* BeCuP (P4/nmm, #129): r2SCAN shifted to the HSE06 gap refractive index at long wavelengths 3.52, electronic permittivity 12.4, refractive index at 589 nm 4.16, birefringence at long wavelengths 0.012, birefringence at 589 nm 0.141, onset of direct absorption at 1 per μm 2.04 eV
* Br$_{4}$I$_{2}$Tl$_{2}$U (C2/m, #12): r2SCAN+U shifted to the HSE06 gap refractive index at long wavelengths 2.00, electronic permittivity 4.00, refractive index at 589 nm 2.07, birefringence at long wavelengths 0.030, birefringence at 589 nm 0.034, Abbe number 18